First-principles data

formula & symmetry & theory & result \\
\hline
Tl₂Ni₃PdSe₆ & #164 & r2SCAN & EFG Vzz (Se) -9.44 ×10²¹ V/m²; asymmetry parameter η of the Se EFG tensor 0.29 \\
La₂MgRuC & #123 & r2SCAN & EFG Vzz (C) -3.82 ×10²¹ V/m²; asymmetry parameter η of the C EFG tensor 0.00 \\
RbU₂O₅F & #123 & r2SCAN+U & EFG Vzz (Rb) -0.32 ×10²¹ V/m²; asymmetry parameter η of the Rb EFG tensor 0.00; Rb NQCC (absolute value) 1.02 MHz; highest nuclear quadrupole resonance frequency of rubidium 0.509 MHz; EFG Vzz (F) 5.87 ×10²¹ V/m²; asymmetry parameter η of the F EFG tensor 0.00 \\
Ca2ScAu2 & P4/mbm & r2SCAN & EFG Vzz (Ca) -1.52 ×10²¹ V/m²; asymmetry parameter η of the Ca EFG tensor 0.52; Ca NQCC (absolute value) 1.50 MHz; highest nuclear quadrupole resonance frequency of calcium 0.313 MHz; EFG Vzz (Sc) 2.60 ×10²¹ V/m²; asymmetry parameter η of the Sc EFG tensor 0.00 \\
CaGaTeO₆ & #163 & r2SCAN & EFG Vzz (Ca) -1.05 ×10²¹ V/m²; asymmetry parameter η of the Ca EFG tensor 0.00; Ca NQCC (absolute value) 1.03 MHz; highest nuclear quadrupole resonance frequency of calcium 0.221 MHz; EFG Vzz (Ga) 2.31 ×10²¹ V/m²; asymmetry parameter η of the Ga EFG tensor 0.00 \\
Tl₃SeI & #194 & r2SCAN+rVV10 & EFG Vzz (Tl) 22.2 ×10²¹ V/m²; asymmetry parameter η of the Tl EFG tensor 0.95; EFG Vzz (Se) -2.81 ×10²¹ V/m²; asymmetry parameter η of the Se EFG tensor 0.00; EFG Vzz (I) -8.40 ×10²¹ V/m²; asymmetry parameter η of the I EFG tensor 0.00 \\
Al2GeBr8 & C2/m & r2SCAN+rVV10 & EFG Vzz (Al) -1.39 ×10²¹ V/m²; asymmetry parameter η of the Al EFG tensor 0.38; Al NQCC (absolute value) 4.91 MHz; highest nuclear quadrupole resonance frequency of aluminum 1.43 MHz; EFG Vzz (Ge) 1.71 ×10²¹ V/m²; asymmetry parameter η of the Ge EFG tensor 0.70 \\
YSc₂Rh₄Zn & #166 & r2SCAN & EFG Vzz (Y) 1.35 ×10²¹ V/m²; asymmetry parameter η of the Y EFG tensor 0.00; EFG Vzz (Sc) 0.87 ×10²¹ V/m²; asymmetry parameter η of the Sc EFG tensor 0.00; Sc NQCC (absolute value) 4.61 MHz; highest nuclear quadrupole resonance frequency of scandium 0.988 MHz \\